DFT results

MACE-MPA-0+D3(BJ) (machine-learned potential) predicts that AlBi2ScO6 (#146) has a volume of the conventional unit cell (hexagonal axes, 30 atoms) of 375.1 Å³.